Calculated properties

1. Ga4GeSiS4 [R3m]: r²SCAN+rVV10 energy of formation -0.59 eV per atom
2. lithium titanosilicate [Pmn21, No. 31]: r2SCAN meta-GGA electronic permittivity 3.34, lowest optical vibration 39 cm⁻¹, highest vibration at Γ, with the longitudinal shift 1054 cm⁻¹
3. ZnSi2O5 [Cmme, No. 67]: r2SCAN meta-GGA energy of formation -2.65 eV per atom
4. ZnAl [Fd-3m, No. 227]: DFT (PBE) mean Fermi velocity 13.30 10⁵ m/s
5. AgMgCl3 [R-3, No. 148]: HSE06 hybrid DFT theoretical band gap 4.66 eV
6. Y2ScInN4 [R-3m]: PET-MAD-S 1.6 (machine-learned potential) bulk modulus 167 GPa
7. NiFeCrO4 [Imma]: r2SCAN meta-GGA density 5.41 g/cm³, energy above competing phases -37 meV/atom, cohesive energy 5.32 eV/atom
8. Ti2HfCN2 [I4mm, No. 107]: DFT (PBEsol) lowest optical phonon at the zone centre (negative if imaginary) 166.8 cm⁻¹, resistivity from phonons at 300 K (in the basal plane) 15.41 μΩ cm, resistivity from phonons at 300 K (along c) 29.19 μΩ cm, electron-phonon coupling constant λ 0.488, electrons' mean free path at 300 K 5.918 nm